First-principles data

At the DFT (r2SCAN) level, the (Hᵢ + Va_Zr) complex in m-zirconium dioxide (remark: the host may rearrange around v_Zr–H_i(+1); the host may rearrange around v_Zr(0); v_Zr can rearrange into a lower defect) shows a binding energy (positive if they attract) (v_Zr(0) + H_i(+1) → v_Zr–H_i(+1)) of 1.06 eV.
According to DFT (r2SCAN), the (Niᵢ + Ge_Si) complex in silicon (remark: Ge_Si–Ni_i(0) is lower with its parts further apart) has a binding energy (positive if they attract) (Ge_Si(0) + Ni_i(0) → Ge_Si–Ni_i(0)) of -0.12 eV.
At the DFT (r2SCAN) level, the (Oᵢ + La_Al) complex in α-aluminum oxide (space group R-3c, #167) shows a binding energy (positive if they attract) (La_Al(+1) + O_i(+1) → La_Al–O_i(+2)) of 0.49 eV, a binding energy (positive if they attract) (La_Al(0) + O_i(+1) → La_Al–O_i(+1)) of 0.93 eV, a binding energy (positive if they attract) (La_Al(0) + O_i(0) → La_Al–O_i(0)) of 0.71 eV and a binding energy (positive if they attract) (La_Al(0) + O_i(-2) → La_Al–O_i(-2)) of 0.71 eV.
At the DFT (r2SCAN) level, Ca on Al's site next to Li on Al's site in wurtzite AlN (space group P63mc) (remark: the host may rearrange around Ca_Al–Li_Al(+2)) shows a binding energy (positive if they attract) (Ca_Al(+1) + Li_Al(+1) → Ca_Al–Li_Al(+2)) of 0.33 eV.
At the DFT (r2SCAN) level, the (Si_Hf + Mg_Hf) complex in monoclinic hafnia (remark: the host may rearrange around Mg_Hf–Si_Hf(0)) shows a binding energy (positive if they attract) (Mg_Hf(0) + Si_Hf(0) → Mg_Hf–Si_Hf(0)) of 1.23 eV.
At the hybrid DFT (HSE06) level, Te on P's site next to a vacancy of Ga in zinc-blende GaP (space group F-43m) (remark: v_Ga can rearrange into a lower defect) shows a binding energy (positive if they attract) (Te_P(+1) + v_Ga(0) → Te_P–v_Ga(+1)) of 0.98 eV, a binding energy (positive if they attract) (Te_P(+1) + v_Ga(-1) → Te_P–v_Ga(0)) of 1.33 eV, a binding energy (positive if they attract) (Te_P(+1) + v_Ga(-2) → Te_P–v_Ga(-1)) of 1.61 eV and a binding energy (positive if they attract) (Te_P(+1) + v_Ga(-3) → Te_P–v_Ga(-2)) of 1.90 eV.
According to hybrid DFT (HSE06), the (Fᵢ + B_Ga) complex in gallium(III) nitride (remark: B_Ga–F_i can rearrange into a lower defect; F_i can rearrange into a lower defect) has a binding energy (positive if they attract) (Fermi level at mid-gap) of 0.35 eV, a binding energy (positive if they attract) (Fermi level at the conduction band's bottom) of 0.12 eV and a binding energy (positive if they attract) (between neutral defects) of 1.27 eV.
At the hybrid DFT (HSE06) level, Hf on Ge's site next to N on O's site in α-quartz GeO2 (space group P3121) shows a binding energy (positive if they attract) (Hf_Ge(0) + N_O(+1) → Hf_Ge–N_O(+1)) of 0.24 eV, a binding energy (positive if they attract) (Hf_Ge(0) + N_O(0) → Hf_Ge–N_O(0)) of -0.51 eV and a binding energy (positive if they attract) (Hf_Ge(0) + N_O(-1) → Hf_Ge–N_O(-1)) of -0.62 eV.
According to hybrid DFT (HSE06), the (Ge_C + Ge_C) complex in cubic diamond (carbon) has a binding energy (positive if they attract) (Ge_C(0) + Ge_C(0) + h⁺ → Ge_C–Ge_C(+1)) of -2.18 eV and a binding energy (positive if they attract) (Ge_C(0) + Ge_C(0) → Ge_C–Ge_C(0)) of -2.74 eV.
According to hybrid DFT (HSE06), the (F_O + As_Si) complex in low quartz (silicon dioxide) (remark: the host may rearrange around F_O(0)) has a binding energy (positive if they attract) (between neutral defects) of 5.28 eV.
At the hybrid DFT (HSE06) level, In on Ge's site next to Sn on Ge's site in diamond-cubic Ge (space group Fd-3m) shows a binding energy (positive if they attract) (Fermi level at the valence band's top) of -0.16 eV, a binding energy (positive if they attract) (Fermi level at mid-gap) of -0.16 eV, a binding energy (positive if they attract) (Fermi level at the conduction band's bottom) of -0.16 eV and a binding energy (positive if they attract) (between neutral defects) of -0.16 eV.
According to DFT (r2SCAN), the (Sr_Hf + Al_Hf) complex in HZO (space group Pc, #7) (alloy in an ordered configuration) has a binding energy (positive if they attract) (Al_Hf(-1) + Sr_Hf(-2) → Al_Hf–Sr_Hf(-3)) of 0.14 eV.
According to hybrid DFT (HSE06), the (Va_Zn + S_O) complex in zinc(II) oxide (remark: S_O–v_Zn can rearrange into a lower defect) has a binding energy (positive if they attract) (S_O(0) + v_Zn(+1) → S_O–v_Zn(+1)) of 2.95 eV, a binding energy (positive if they attract) (S_O(0) + v_Zn(0) → S_O–v_Zn(0)) of 2.22 eV and a binding energy (positive if they attract) (S_O(0) + v_Zn(-2) → S_O–v_Zn(-2)) of 0.69 eV.
According to DFT (r2SCAN), the (Va_As + Cu_Ga) complex in gallium(III) arsenide (remark: v_As can rearrange into a lower defect) has a binding energy (positive if they attract) (Cu_Ga(0) + v_As(+1) → Cu_Ga–v_As(+1)) of 1.13 eV and a binding energy (positive if they attract) (Cu_Ga(-2) + v_As(+1) → Cu_Ga–v_As(-1)) of 1.15 eV.
At the hybrid DFT (HSE06) level, the (Hᵢ + O_P) complex in indium(III) phosphide (remark: O_P–H_i(0) has rearranged away from the named sites) shows a binding energy (positive if they attract) (O_P(0) + H_i(+1) + e⁻ → O_P–H_i(0)) of 1.69 eV.
At the PBE0 level, the (N_O + N_O) complex in magnesia shows a binding energy (positive if they attract) (N_O(+1) + N_O(+2) → N_O–N_O(+3)) of 4.03 eV, a binding energy (positive if they attract) (N_O(+1) + N_O(+1) → N_O–N_O(+2)) of 2.80 eV, a binding energy (positive if they attract) (N_O(-1) + N_O(0) → N_O–N_O(-1)) of 0.45 eV and a binding energy (positive if they attract) (N_O(-1) + N_O(-1) → N_O–N_O(-2)) of -0.52 eV.
According to DFT (r2SCAN), the (O_N + Hf_Si) complex in β-silicon nitride (remark: the host may rearrange around Hf_Si–O_N(-1); the host may rearrange around O_N(-1)) has a binding energy (positive if they attract) (Hf_Si(0) + O_N(-1) → Hf_Si–O_N(-1)) of 1.00 eV.
According to DFT (r2SCAN), Ca on Ga's site next to Zn on Ga's site in beta-Ga2O3 (space group C2/m) has a binding energy (positive if they attract) (Ca_Ga(0) + Zn_Ga(0) → Ca_Ga–Zn_Ga(0)) of 0.21 eV, a binding energy (positive if they attract) (Ca_Ga(-1) + Zn_Ga(0) → Ca_Ga–Zn_Ga(-1)) of 0.09 eV and a binding energy (positive if they attract) (Ca_Ga(-1) + Zn_Ga(-1) → Ca_Ga–Zn_Ga(-2)) of -0.38 eV.
At the hybrid DFT (HSE06) level, the (Va_O + Mg_Zn) complex in IGZO (space group P2/m, #10) (alloy in an ordered configuration) shows a binding energy (positive if they attract) (Fermi level at the valence band's top) of -0.38 eV, a binding energy (positive if they attract) (Fermi level at mid-gap) of -0.38 eV, a binding energy (positive if they attract) (Fermi level at the conduction band's bottom) of -0.42 eV and a binding energy (positive if they attract) (between neutral defects) of -0.42 eV.
At the hybrid DFT (HSE06) level, Ge on In's site next to Zn on In's site in bixbyite In2O3 (space group Ia-3) shows a binding energy (positive if they attract) (Ge_In(+1) + Zn_In(0) → Ge_In–Zn_In(+1)) of 0.20 eV and a binding energy (positive if they attract) (Ge_In(+1) + Zn_In(-1) → Ge_In–Zn_In(0)) of 0.49 eV.
At the DFT (r2SCAN) level, B on Si's site next to interstitial H in 4H-SiC (space group P63mc) shows a binding energy (positive if they attract) (B_Si(-1) + H_i(+1) → B_Si–H_i(0)) of 2.33 eV and a binding energy (positive if they attract) (B_Si(-1) + H_i(0) → B_Si–H_i(-1)) of 1.56 eV.
According to hybrid DFT (HSE06), the (Hᵢ + Hᵢ) complex in aluminum arsenide has a binding energy (positive if they attract) (Fermi level at the valence band's top) of -0.09 eV, a binding energy (positive if they attract) (Fermi level at mid-gap) of 1.97 eV, a binding energy (positive if they attract) (Fermi level at the conduction band's bottom) of -0.12 eV and a binding energy (positive if they attract) (between neutral defects) of 3.11 eV.
According to DFT (r2SCAN), the (Va_O + N_O) complex in A-lanthana (remark: N_O–v_O(+6) has rearranged away from the named sites; N_O–v_O(+6) may not be converged; N_O(+4) may not be converged; a level of N_O–v_O may be missing) has a binding energy (positive if they attract) (N_O(+4) + v_O(+2) → N_O–v_O(+6)) of -0.57 eV.
According to DFT (r2SCAN), the (Hᵢ + P_Si) complex in zinc-blende SiGe (alloy in an ordered configuration) (remark: P_Si–H_i(+2) can rearrange into a lower defect; P_Si(+1) can rearrange into a lower defect) has a binding energy (positive if they attract) (P_Si(+1) + H_i(+1) → P_Si–H_i(+2)) of -0.33 eV.